First-principles data

Ru/CdS (0001) interface / DFT (r2SCAN) / areal energy density of the interface 1.05 J/m2
MnRhCoAl (F-43m) / DFT (r2SCAN) / net spin moment 1.08 μB/atom
Sr2ScRh4As3 (P-4m2) / DFT (r2SCAN) / Sc 3d PDOS per atom integrated over occupied states 1.8 / occupied Sc 3d band center relative to the Fermi level -2.52 eV / Rh 4d PDOS per atom integrated over occupied states 8.5 / occupied Rh 4d band center relative to the Fermi level -2.68 eV / As 4s PDOS per atom integrated over occupied states 1.6 / occupied As 4s band center relative to the Fermi level -11.86 eV
Sr4Rh (Cmce) / DFT (r2SCAN) / T_c using a Morel–Anderson pseudopotential μ* of 0.10 0.00 K / T_c using a Morel–Anderson pseudopotential μ* of 0.16 0.00 K